Calculated properties

Crystal  Symmetry  Functional  Result
ReAlGe  I4mm  r²SCAN  density ρ 11.12 g/cm^3; cohesive energy 5.27 eV atom⁻¹
Ca2Sc3GaTe8  Pm  DFT-LDA  electron effective mass 0.66 m_0
YCuTe2  P3m1  r2SCAN+rVV10  root-mean-square displacement of Y along one axis at 0 K 0.042 Å; root-mean-square displacement of Cu along one axis at 0 K 0.052 Å; root-mean-square displacement of Te along one axis at 0 K 0.038 Å
Y2RhCu  P21/m  r²SCAN  hyperbolic window width 0.00 eV; absorptive part ε_2 of the interband dielectric function averaged from 800 to 2500 nm 30